amorphous Si<sub>42.86</sub>N<sub>57.14</sub> (at.%), C<sub>Si</sub> center, mean over sites by HSE (remark: this method missed its lab check in oxides; a learned potential made the glass; only 1 of 6 sites gave a value) -> E<sub>t</sub> − E<sub>V</sub>, vertical transition +1 → 0 1.07 eV, energy separation from the vertical +1 → 0 level up to the conduction band edge 3.03 eV
amorphous LaAlO3, N on O's site, mean over sites by HSE (remark: this method missed its lab check; a learned potential made the glass) -> E<sub>t</sub> − E<sub>V</sub>, vertical transition 0 → -1 3.37 eV, energy separation from the vertical 0 → -1 level up to the conduction band edge 1.89 eV, E<sub>t</sub> − E<sub>V</sub>, vertical transition -1 → 0 0.72 eV, energy separation from the vertical -1 → 0 level up to the conduction band edge 4.55 eV
amorphous Si<sub>40</sub>N<sub>40</sub>O<sub>20</sub>, Cu<sub>Si</sub> center, mean over sites by HSE (remark: this method missed its lab check in oxides; a learned potential made the glass; only 3 of 6 sites gave a value) -> E<sub>t</sub> − E<sub>V</sub>, vertical transition -1 → 0 0.40 eV, energy separation from the vertical -1 → 0 level up to the conduction band edge 4.45 eV
amorphous TeO2, interstitial O, mean over sites by HSE (remark: this method missed its lab check; a learned potential made the glass) -> E<sub>t</sub> − E<sub>V</sub>, vertical transition +1 → 0 2.39 eV, energy separation from the vertical +1 → 0 level up to the conduction band edge 1.53 eV, E<sub>t</sub> − E<sub>V</sub>, vertical transition 0 → -1 3.75 eV, energy separation from the vertical 0 → -1 level up to the conduction band edge 0.17 eV, E<sub>t</sub> − E<sub>V</sub>, vertical transition -1 → 0 0.31 eV, energy separation from the vertical -1 → 0 level up to the conduction band edge 3.62 eV
amorphous Zr<sub>18.18</sub>Al<sub>18.18</sub>O<sub>63.64</sub>, Pt<sub>Al</sub> center, mean over sites by HSE (remark: this method missed its lab check; a learned potential made the glass) -> E<sub>t</sub> − E<sub>V</sub>, vertical transition -1 → 0 0.72 eV, energy separation from the vertical -1 → 0 level up to the conduction band edge 4.55 eV, E<sub>t</sub> − E<sub>V</sub>, vertical transition -2 → -1 2.02 eV, energy separation from the vertical -2 → -1 level up to the conduction band edge 3.25 eV, E<sub>t</sub> − E<sub>V</sub>, vertical transition -2 → -3 5.16 eV, energy separation from the vertical -2 → -3 level up to the conduction band edge 0.11 eV
amorphous Al<sub>25</sub>Hf<sub>12.5</sub>O<sub>62.5</sub>, W<sub>Hf</sub> center, mean over sites by HSE (remark: this method missed its lab check; a learned potential made the glass) -> E<sub>t</sub> − E<sub>V</sub>, vertical transition +2 → +1 3.79 eV, energy separation from the vertical +2 → +1 level up to the conduction band edge 1.94 eV, E<sub>t</sub> − E<sub>V</sub>, vertical transition +1 → +2 1.43 eV, energy separation from the vertical +1 → +2 level up to the conduction band edge 4.30 eV, E<sub>t</sub> − E<sub>V</sub>, vertical transition +1 → 0 4.78 eV, energy separation from the vertical +1 → 0 level up to the conduction band edge 0.95 eV
amorphous Al<sub>25</sub>Si<sub>12.5</sub>O<sub>62.5</sub>, C<sub>Si</sub> center, mean over sites by HSE (remark: this method missed its lab check; a learned potential made the glass; HSE06 spreads holes too much in silica; only 2 of 6 sites gave a value) -> E<sub>t</sub> − E<sub>V</sub>, vertical transition +1 → 0 2.91 eV, energy separation from the vertical +1 → 0 level up to the conduction band edge 2.82 eV
amorphous Ge<sub>33.33</sub>O<sub>66.67</sub>, C<sub>Ge</sub> center, mean over sites by HSE (remark: this method missed its lab check; a learned potential made the glass) -> E<sub>t</sub> − E<sub>V</sub>, vertical transition +1 → 0 3.30 eV, energy separation from the vertical +1 → 0 level up to the conduction band edge 1.89 eV
amorphous La<sub>40</sub>O<sub>60</sub>, Fe<sub>La</sub> center, mean over sites by HSE (remark: this method missed its lab check; a learned potential made the glass) -> E<sub>t</sub> − E<sub>V</sub>, vertical transition -2 → -1 2.24 eV, energy separation from the vertical -2 → -1 level up to the conduction band edge 2.53 eV